Calculated properties

Crystal, Space group, Case, Theory, Result
LiUNbO6, "P21/c, monoclinic", at T = 300 K, r2SCAN, "median phonon group velocity (heat-carrying modes, minimum-κ direction) 2.2 km s⁻¹; median phonon scattering time for heat-carrying modes in the direction of poorest heat conduction 8.9 ps"
ZnAl2SnN4, "Pm, monoclinic", -, HSE06, frequency of the lowest Γ-point optical mode (negative values denote imaginary frequencies) 119.2 cm^-1
La4CuSe3, P2/c, -, r2SCAN+rVV10, first-neighbor distance r(La–Cu) 3.01 Å; first-neighbor distance r(La–Se) 3.03 Å
Ti3Co2Rh, "P4/mmm, tetragonal", -, r2SCAN+SOC, spin magnetization μ₀M 0.34 T
Sr2PO3N, "Pnma, orthorhombic", "strontium vacancy defect, multiplicity 4, Wyckoff letter c, fractional position 0.16, 0.25, 0.58", r2SCAN with HSE06 band edges, luminescence band width at 300 K for capture of an electron by the defect with charge -1 0.74 eV
BaBi2O6, "Fddd, orthorhombic", -, PBEsol, frequency of the lowest Γ-point optical mode (negative values denote imaginary frequencies) 43.66 cm^-1
Cs2RaO2 (0001) surface, "R-3m, rhombohedral", -, r2SCAN+rVV10, γ_surf 0.10 J m⁻²
BaGe2P2 (0 0 1) surface, "P42mc, tetragonal", "top layer half a layer of Ba, then Ba and 2 Ge", r2SCAN, WF 2.36 eV
Mg2AgIn, "Pmm2, orthorhombic", -, r2SCAN, volume-specific absorption cross-section σ_abs/V of a small sphere in H₂O (400–700 nm) 9.1 μm²/μm³; volume-specific absorption cross-section σ_abs/V of a small sphere in H₂O (700–1350 nm) 2.2 μm²/μm³
MgHf4Zn5, "P4/mmm, tetragonal", -, r2SCAN, enthalpy of formation -0.19 eV/atom
C10H14O2, P21/c, -, r2SCAN+rVV10, calculated direct band gap 3.58 eV
AgHfGeO5, "C2/c, monoclinic", -, r2SCAN, calculated energy band gap 0.83 eV
Nb2V3Al, "P63/mmc, hexagonal", -, r2SCAN, mean atomic volume 15.2 Å³/atom
Y2IrAgC, P4/mmm, -, HSE06, mean atomic volume 19.3 Å³/atom
KNa2InF6, R3, -, r2SCAN, zz component of the K electric-field-gradient tensor in its principal axis system 1.62 ×10²¹ V/m²; (V_xx − V_yy)/V_zz at the K site 0.00; magnitude of the K quadrupole coupling constant 2.36 MHz; highest NQR transition frequency for K 1.18 MHz; zz component of the In electric-field-gradient tensor in its principal axis system 0.49 ×10²¹ V/m²; (V_xx − V_yy)/V_zz at the In site 0.00
K2CaHfS4, "P2/m, monoclinic", -, BEEF-vdW, frequency of the lowest Γ-point optical mode (negative values denote imaginary frequencies) 43.13 cm^-1